formula & symmetry & case & theory & remark & result & measured \\
\hline
cubic scandium oxide (100) covered by WC-type molybdenum phosphide (10$\bar{1}$0) & - & - & r2SCAN+rVV10 & - & d$_{min}$ (film–substrate) 1.59 Å; interfacial dipole 1.25 eV & - \\
tetragonal PaCl$_{4}$ & I4$_{1}$/amd & (112) face, Cl-terminated, with Cl and Pa beneath, from the bulk band edges & r2SCAN+rVV10 & - & valence band maximum below the vacuum level 5.75 eV & - \\
rhombohedral BaZn(SeO$_{4}$)$_{2}$ & R$\bar{3}$ & - & r²SCAN & - & highest lattice vibrational frequency 917 1/cm; highest zone-center longitudinal optical phonon frequency 911 1/cm; centroid of the phonon DOS 372 1/cm; Debye temperature from the first moment of the phonon density of states 713 K; largest phonon band gap 350 1/cm; zero-point energy 69.1 meV atom⁻¹ & - \\
tetragonal LaZr$_{2}$Ir$_{2}$ & I4/mmm & (100) face, 6.8-Å-thick slab & BEEF-vdW & - & density of electronic states g(E) within roughly 0.2 eV on either side of the Fermi level 1.214 states/eV per atom & - \\
trigonal Ge$_{2}$Sb$_{2}$Te$_{5}$ & - & - & r2SCAN+rVV10 & - & D$_{calc}$ 6.32 g/cm3; energy above the lowest-energy combination of other phases 20 meV atom⁻¹; atomisation energy per atom 3.00 eV atom⁻¹ & density 6.441 g/cm³ (trigonal, X-ray density) \\
tetragonal NaAmO$_{2}$ & I4$_{1}$/amd & - & r²SCAN & - & unscreened plasma energy of the conduction electrons 1.96 eV; minimum unscreened plasma energy over polarizations 1.09 eV; lowest bulk plasmon energy 1.53 eV; width of the transparent window on the high-energy side of the plasmon 1.76 eV; solar absorptance α$_{s}$ (opaque) 77 %; fraction of daylight transmitted by a 10-nm-thick film 96 % & - \\
monoclinic Sr(BrO$_{3}$)$_{2}$·H$_{2}$O & C2/c & - & HSE06 & - & ε$_{∞}$ 2.81; n 1.68; birefringence δ 0.095; optical reflectivity at photon energies below E$_{g}$ 0.064; α$_{e}$ 14.2 Å³ per formula unit & - \\
Rb2LiLaBr6 & P21/c & - & HSE06 & - & theoretical energy band gap 5.65 eV & - \\
monoclinic HZO (001) [ferroelectric hafnia (100)]/trigonal GST (0001) & - & - & r2SCAN+rVV10 with HSE06 band edges & - & valence-band offset (HfZrO$_{4}$ minus Ge$_{2}$Sb$_{2}$Te$_{5}$) -4.01 eV; conduction-band offset (HfZrO$_{4}$ minus Ge$_{2}$Sb$_{2}$Te$_{5}$) 1.38 eV & - \\
crystalline MoNbN$_{2}$/a-ZrO$_{2}$ stack, with 7 interfacial O atoms per nm² & - & - & r²SCAN & a learned potential made the glass; this method failed its lab check & effective work function 5.091 eV & - \\
orthorhombic ordered InAs$_{0.75}$P$_{0.25}$ & Pmm2 & (110) face & r2SCAN+rVV10 & - & surface energy per unit area 0.87 J m⁻² & - \\
MoSi2-type Au$_{2}$Al & - & (101) face, 9.3-Å-thick slab & HISS & - & work function 4.62 eV & - \\